DFT results

Q: What does LDA give for sodium metaniobate (space group Fd-3m) (compare: structure)?
A: The band gap calculated within the local density approximation is 2.50 eV.
Experiment gives NaNbO3 (Pbcm) a band gap of 3.4 eV (photoconductivity).